First-principles data

bcc In
functional: PBEsol
unit-cell volume (2 atoms): 51.57 Å³

Sr2FeTaO6 (P4/mmm)
functional: SevenNet-l3i5 (machine-learned potential)
cell volume V: 130.8 Å³
number of atoms in the cell: 10

Mn2Co3Ge (Cmmm)
functional: SevenNet-l3i5 (machine-learned potential)
unit cell volume: 279.7 Å³
number of atoms in the cell: 24

PtNiCuAl3 (P3m1)
functional: SOGGA11
unit cell volume (Z = 1): 82.16 Å³

HfZrGa2 (Amm2)
functional: r²SCAN
cell volume: 150.8 Å³
number of formula units Z: 2
volume per atom: 18.85 Å³

PtAl2In2Ga (P-4m2)
functional: r2SCAN-L
volume of the unit cell: 123.6 Å³
number of atoms in the cell: 6

Fe2Co (I4/mmm)
functional: r²SCAN
unit cell volume (6 atoms): 69.12 Å³

SrDy2CuO5 (Pnma)
functional: r2SCAN+U
volume of the unit cell (Z = 4): 476.3 Å³

CaAgFeF6 (P-31c)
functional: PBE+U
unit cell volume (18 atoms): 268.7 Å³

ScVO4 (P2/c)
functional: PET-OMat-S (machine-learned potential)
conventional cell volume (Z = 2): 130.9 Å³

PtPdGa2 (P4/mmm)
functional: r²SCAN
conventional cell volume (4 atoms): 59.04 Å³

SnGe4Te4Se (R3m)
functional: HSE06+D3
unit-cell volume (hexagonal axes, 30 atoms): 786.9 Å³